Simulation summary

1. Ba5In4Te4S7 in Imm2, at 300 K: r2SCAN+rVV10 grain-interior phonon thermal conductivity parallel to a at 100 nm grain size 1.9 W/m-K, lattice thermal conductivity along the b axis within a single 100 nm grain 0.57 W/m-K, phonon thermal conductivity in the c direction inside one 100 nm grain 0.78 W/m-K
2. CsReF6 in R-3: r²SCAN hydrostatic pressure coefficient of the energy gap -41.8 meV/GPa, theoretical volumetric deformation potential of the energy gap 0.58 eV, theoretical V(∂Eg^dir/∂V) 0.47 eV, volume scaling exponent of the magnetic moment 0.00, bulk modulus B 13.8 GPa
3. Ba2SrI6 in P-62m: r2SCAN+rVV10 E_hull 0.0 meV/atom, cohesive energy 3.73 eV atom⁻¹, crystal density 5.21 g/cc, energy of formation including the spin-orbit interaction -2.029 eV atom⁻¹
4. Mn3Ni9Ga3Al in Pm-3m: r²SCAN saturation magnetization 0.94 T, spin polarisation at the Fermi level -42 %
5. GdYO2S in P3m1: HSE theoretical lowest direct bandgap 4.30 eV
6. ErSF in P4/nmm: HSE (remark: 4f levels left out) theoretical electronic band gap 2.24 eV
7. Cs2ZrAg2Po4 in C222: r2SCAN+rVV10 atomic volume 38.2 Å³/atom
8. LaPdAg4 in F-43m: r²SCAN ε1 at 633 nm -5.0, imaginary relative permittivity (2nk) at 633 nm 11
9. FeNi2Zn in I4/mmm: r²SCAN Vzz(Zn) 0.10 ×10²¹ V/m², asymmetry parameter η of the Zn EFG tensor 0.00, absolute value of the nuclear quadrupole coupling constant of zinc 0.302 MHz, Zn NQR frequency ν_NQR (highest line) 0.090 MHz
10. Ta2Ni9Ga in P4/mmm: r²SCAN number of 4p electrons per gallium atom in filled states 2.7, occupied Ga 4p band centre relative to EF -4.56 eV
11. SrCu2S2 in I4/mmm: r²SCAN E_form -1.06 eV atom⁻¹
12. YNi4As2 in P4_2/mnm: r²SCAN interband imaginary permittivity ε″ at 0.5 eV 95, interband imaginary permittivity ε″ at 0.75 eV 54, interband imaginary permittivity ε″ at 1 eV 27, interband imaginary permittivity ε″ at 1.25 eV 24, interband imaginary permittivity ε″ at 1.5 eV 19, interband imaginary permittivity ε″ at 2 eV 14
13. melt-quenched amorphous W68Si32: r²SCAN (remark: a learned potential made the glass; this method failed its lab check) κ_total at 300 K 4.82 W/m-K, κel(300 K) 4.32 W/m-K, lattice component of the thermal conductivity at 300 K 0.50 W/m-K
14. TiTe in P63/mmc: r²SCAN K0 59 GPa
15. SnTe3O8 in Ia-3, H(i) center: DD-RSH-CAM trap level Et − Ev (−1/+1) 4.66 eV, trap depth Ec − Et (−1/+1) 1.15 eV
16. PtPd3Cu3 (0001) in R-3, 8.7 Å film: PBEsol+DMFT largest long-lived d-shell local moment in the paramagnetic state 0.067 Bohr magnetons, largest instantaneous d-electron local moment 0.659 Bohr magnetons, mass enhancement factor 1.051
17. ZrTiCSe in P-3m1: r²SCAN resistivity–mean free path product along the worst axis 61.6 ×10⁻¹⁶ Ω m²
18. m-HfO2, Sn(Hf)–Ba(Hf) complex: PBE0 trap level Et − Ev (−2/−1) 2.10 eV
19. beta-Bi2O3: r²SCAN r2SCAN-calculated gap in the absence of spin-orbit effects 2.10 eV; vs experimental value: band gap = 2.58 eV (β, tetragonal)
20. Sc6Ni2Si in Immm: r²SCAN total magnetic moment per atom 0.00 Bohr magnetons per atom
21. BaMnIrP2 in I-4m2: r²SCAN Ir–P nearest-neighbor distance 2.35 Å, Mn–P nearest-neighbor distance 2.35 Å, Ba–P nearest-neighbor distance 3.40 Å
22. Dy2O3 in R-3c: HSE (remark: 4f levels left out) theoretical electronic band gap 5.81 eV; vs experimental value: Dy2O3 (Ia-3): band gap = 5.0 eV
23. 1L-PdS2 contacted by NbN(100): r2SCAN+rVV10 (remark: the sheet didn't stay whole) vertical distance between the monolayer and the surface 2.507 Å, contact work function 3.125 eV
24. HgMgSe (Hg fraction 0.1875)/MgSTe (Te fraction 0.4375) heterostructure on GaSb(001): HSE06+SOC ΔEc (second layer relative to the first layer) 0.970 eV, ΔEv (first layer relative to the second layer) -0.381 eV, theoretical energy gap of the first layer 2.350 eV, theoretical energy gap of the second layer 2.939 eV